DFT results

CoZn in P4/mmm was studied in r2SCAN with spin-orbit coupling in second variation, where its orbital moment of the most magnetic atom in r2SCAN equals 0.071 μB.